Simulation summary

With r2SCAN with HSE06 band edges, we obtain for O_i in strontium dialuminate (SrAl4O7) in C2/c, monoclinic (remark: further charges may be stable) a number of singly occupied orbitals in the 0 charge state of 0.00, a number of singly occupied orbitals in the -1 charge state of 1 and a number of singly occupied orbitals in the -2 charge state of 0.00.

With r2SCAN with HSE06 band edges, we obtain for C on O's site in delafossite AgScO2 in R-3m a number of singly occupied orbitals in the +4 charge state of 0.00, a number of singly occupied orbitals in the +3 charge state of 1, a number of singly occupied orbitals in the +2 charge state of 0.00, a number of singly occupied orbitals in the 0 charge state of 2, a number of singly occupied orbitals in the -1 charge state of 1 and a number of singly occupied orbitals in the -2 charge state of 0.00.

Calculations on interstitial Se in MgHgSe2 in P3m1 with r2SCAN+rVV10 with HSE06 band edges yield a number of singly occupied orbitals in the +2 charge state of 0.00, a number of singly occupied orbitals in the +1 charge state of 1 and a number of singly occupied orbitals in the 0 charge state of 0.00.

With r2SCAN with HSE06 band edges, we obtain for Ba_i in sanbornite (barium disilicate) (remark: further charges may be stable) a number of singly occupied orbitals in the +2 charge state of 0.00 and a number of singly occupied orbitals in the +1 charge state of 1.

With r2SCAN+rVV10 with HSE06 band edges, we obtain for Eu_Ag in Ag2InGaTe4 in I-4, tetragonal (Wyck. 2c, x/a = 0, y/b = 0.5, z/c = 0.25) (remark: further charges may be stable) a number of singly occupied orbitals in the +1 charge state of 7.

With r2SCAN with HSE06 band edges, we obtain for Ti_Sr in Ruddlesden-Popper distrontium titanate (remark: further charges may be stable) a number of singly occupied orbitals in the +2 charge state of 0.00 and a number of singly occupied orbitals in the +1 charge state of 1.

With r2SCAN with HSE06 band edges, we obtain for O_P in Mg2SnSiP4 in I-4, tetragonal a number of singly occupied orbitals in the +1 charge state of 0.00, a number of singly occupied orbitals in the 0 charge state of 1 and a number of singly occupied orbitals in the -1 charge state of 0.00.

Calculations on interstitial H in Li3Zn2SbO6 in C2/m with r2SCAN with HSE06 band edges yield a number of singly occupied orbitals in the +1 charge state of 0.00, a number of singly occupied orbitals in the 0 charge state of 1 and a number of singly occupied orbitals in the -1 charge state of 0.00.